First-principles data

We ran r2SCAN on monoclinic Sr8PtSi2O14 (space group #5) and found that its net magnetization is 0.0 μB/atom.
We ran r2SCAN on tetragonal CaLa9Sn2 (space group #123) and found that its net magnetization is 0.0 μB/atom.
We ran r2SCAN on Ti4Mo2Fe7 (space group R-3m) and found that its net magnetization is 0.8 μB/atom.
When tetragonal In2BiTe (space group #123) is calculated with r2SCAN+rVV10, the net magnetization is 0.0 μB/atom.
We ran MVS on hexagonal CoPd5 (space group #187) and found that its net magnetization is 0.6 μB/atom.
When orthorhombic VFeCu (space group #63) is calculated with r2SCAN, the net magnetization is 0.1 μB/atom.
When orthorhombic MnFePtNi (space group #47) (at 1.5 GPa) is calculated with LDA, the net magnetization is 0.0 μB/atom.
When Cs4RhO4 (space group I4/m) is calculated with r2SCAN+rVV10, the net magnetization is 0.0 μB/atom.